First-principles data

| Compound | Space group | Case | Method | Shift of the outer Ag atoms toward the vacuum, relative to the slab midplane [angstrom] | Shift of the outer As atoms toward the vacuum, relative to the slab midplane [angstrom] | Shift of the outer S atoms toward the vacuum, relative to the slab midplane [angstrom] |
|---|---|---|---|---|---|---|
| AgAsS | No. 62 | (010)-oriented surface, top layer AgAsS, then AgAsS | r2SCAN | -0.66 | 0.00 | 0.05 |